Computed values

DFT-r2SCAN gives the (101) tetragonal ZrSn<sub>3</sub>O<sub>8</sub> surface (P-42<sub>1</sub>m) a surface energy per unit area of 1.49 J m⁻².
r²SCAN+D3(BJ) gives the (110) tetragonal Ru<sub>2</sub>RhAl<sub>3</sub> surface (P4/mmm) (6.3 Å film) a surface energy per unit area of 2.78 J m⁻².
r²SCAN+rVV10 predicts that the (110) tetragonal BiIn<sub>2</sub>Te<sub>4</sub> surface (P4/nnc) (terminated by half a layer of Bi over Te) has a surface energy per unit area of 0.34 J m⁻².
DFT-r2SCAN gives the (100) surface of Ca3Pd7As4 (C2/m) a surface energy per unit area of 0.98 J m⁻².
r²SCAN+rVV10 predicts that the (11-24) hexagonal BaZnPb surface (P6<sub>3</sub>/mmc) has a surface energy per unit area of 0.73 J m⁻².
DFT-r2SCAN gives the (211) orthorhombic magnesium thioindate surface (Imma) a surface energy per unit area of 0.59 J m⁻².
vdW-DF-cx predicts that the (100) tetragonal NaBGeO<sub>4</sub> surface (I-4) (4.8 Å film) (remark: doubtful: it includes the strain energy of another functional's geometry) has a surface energy per unit area of 0.59 J m⁻².
WC gives the (100) tetragonal IrPdGe surface (P4/nmm) (5.8 Å film) (remark: doubtful: it includes the strain energy of another functional's geometry) a surface energy per unit area of 1.68 J m⁻².
DFT-r2SCAN predicts that the (331) β1-Cu<sub>3</sub>Al surface has a surface energy per unit area of 1.73 J m⁻².
rVV10 predicts that the (110) cubic Rb<sub>2</sub>PtH<sub>6</sub> surface (Fm-3m) (8.9 Å film) (remark: doubtful: it includes the strain energy of another functional's geometry) has a surface energy per unit area of 0.29 J m⁻².
DFT-r2SCAN predicts that the (001) surface of Nd3GeS2 (Immm) has a surface energy per unit area of 0.94 J m⁻².
SG4 predicts that the (11-20) surface of Nb3V4Sn2 (P-3m1) (9.0 Å film) (remark: doubtful: it includes the strain energy of another functional's geometry) has a surface energy per unit area of 2.21 J m⁻².
DFT-r2SCAN predicts that the (100) monoclinic chromium diphosphide surface (C2/m) (terminated by P over P and Cr) has a surface energy per unit area of 1.52 J m⁻².
DFT-r2SCAN predicts that the (100) tetragonal Zr<sub>2</sub>Zn surface (I4/mmm) has a surface energy per unit area of 1.86 J m⁻².
r²SCAN+rVV10 gives the (001) monoclinic La<sub>2</sub>YHfAs<sub>4</sub> surface (P2/m) (terminated by half a layer of La over 2 As) a surface energy per unit area of 1.68 J m⁻².
r²SCAN+rVV10 gives the (0001) rhombohedral HfNi<sub>3</sub> surface (R-3m) (no spin) a surface energy per unit area of 2.64 J m⁻².